At the r²SCAN level, ErRhIn5 [P4/mmm] (remark: 4f moments left out) shows a net moment per formula unit of 0.00 μB. At the r2SCAN+rVV10 level, Cs2KMgCl5 [Pmm2] shows a net magnetic moment of 0.00 μB per formula unit.